Calculated properties

Q: What does r²SCAN with HSE06 band edges give for a vacancy on the P sublattice (V_P) in B2AsP [#115] (remark: further charges may be stable)?
A: The transition level above valence band (-1/-2) is 1.23 eV and the transition level below conduction band (-1/-2) is 0.58 eV.

Q: What does r²SCAN give for AgZrTeO6 [C2/c]?
A: The gap slope with pressure is 7.0 meV/GPa, the calculated gap slope with log volume is -0.42 eV, the calculated least direct gap slope with log volume is -0.84 eV, the log moment slope with log volume is 0.01 and the hydrostatic bulk modulus is 60.0 GPa.

Task: estimate the r²SCAN result for Ca2ScPt7Ge3 [#119].
Answer: states at Fermi level with spin-orbit coupling 0.29 per eV per atom

Q: What does r²SCAN+rVV10 give for ordered FeTe0.75S0.25 [#99]?
A: The calculated least direct gap is 0.37 eV and the calculated band gap with spin-orbit coupling is 0.36 eV.